[DFT (PBEsol)] Sr2HfZrO6 in No. 83: unit cell volume (10 atoms) = 136.3 Å³
[r2SCAN+rVV10] NiTeSe in No. 156: unit cell volume (Z = 1) = 60.45 Å³
[DFT (r2SCAN)] Hf3Zr3CoIn2 in P-62m: unit cell volume = 190.9 Å³, number of formula units Z = 1
[DFT (PBEsol)] TiOsS in No. 216: unit cell volume = 188.3 Å³, number of atoms in the cell = 12